DFT results

formula & space group & method & remark & result \\
\hline
SrZnO$_2$ & #152 & r²SCAN & signs depend on the cell's orientation & linear electrooptic coefficient r11 (electronic only) -0.94 pm/V; linear electrooptic coefficient r41 (electronic only) 0.00 pm/V \\
AgAlSeS & I212121 & r²SCAN & signs depend on the cell's orientation & linear electrooptic coefficient r41 (electronic only) 0.83 pm/V; linear electrooptic coefficient r63 (electronic only) 0.80 pm/V; linear electrooptic coefficient r52 (electronic only) 0.85 pm/V \\
YAlO$_3$ & #26 & r²SCAN & signs depend on the cell's orientation & linear electrooptic coefficient r33 (electronic only) -0.25 pm/V; linear electrooptic coefficient r23 (electronic only) 0.02 pm/V; linear electrooptic coefficient r13 (electronic only) 0.15 pm/V; linear electrooptic coefficient r51 (electronic only) 0.16 pm/V; linear electrooptic coefficient r42 (electronic only) 0.02 pm/V \\
InAlSeS2 & Cmc21 & r2SCAN and r2SCAN+rVV10 & signs depend on the cell's orientation & linear electrooptic coefficient r23 (electronic only) -0.51 pm/V; linear electrooptic coefficient r33 (electronic only) -1.01 pm/V; linear electrooptic coefficient r13 (electronic only) -0.94 pm/V; linear electrooptic coefficient r42 (electronic only) -0.43 pm/V; linear electrooptic coefficient r51 (electronic only) -0.94 pm/V \\